Calculated properties

compound; space group; system; functional; remark; result
ClNa3O4W; P4/nmm; r²SCAN-relaxed geometry; QSGW with the vertex; -; computed bandgap 8.6 eV
Pb2Si3; R-3m; -; DFT-HSE06; doubtful: it includes the strain energy of another functional's geometry; formation energy 0.4 eV/atom
Au12Cu3Mn; P4/mmm; -; DFT-r2SCAN; -; magnitude of m_s(Mn) with SOC 4.36 μ_B
Al2Si2Y3; Immm; -; DFT-r2SCAN; -; bulk modulus B_0 83 GPa
H9Mn2Rb3; R-3c; -; DFT-r2SCAN; -; "density-of-states mass of conduction electrons 7.9 m_0; CB effective density of states at 300 K 5.6e+20 cm⁻³; energy offset of the next same-spin conduction band 0.00 eV; valence-band hole effective mass 11 m_0; m*_DOS,h 13 m_0; effective density of states in the valence band at 300 K 1.2e+21 cm⁻³"
cubic potassium antimony hexafluoride; -; -; DFT-r2SCAN; -; "average QTAIM charge of K 0.94 e; average QTAIM charge of Sb 3.41 e; average QTAIM charge of F -0.73 e"
Br5ClCs2Zr; I4mm; -; r²SCAN+rVV10; -; "convex hull distance ΔE_hull 2 meV/atom; crystal binding energy relative to isolated atoms 3.81 eV/atom; crystal density 4.27 g/cm³"
Ga7N8Sc; Cm; gallium-site vacancy, Wyckoff position 4b at (0.34, 0.25, 0.17); r²SCAN with HSE06 band edges; further charges may be stable; free-to-bound emission linewidth at 300 K (electron capture in charge state 0) 0.40 eV